HfTiAg (#123); vdW-DF (remark: doubtful: it includes the strain energy of another functional's geometry); total energy with respect to the I4mm structure: 3.20 meV atom⁻¹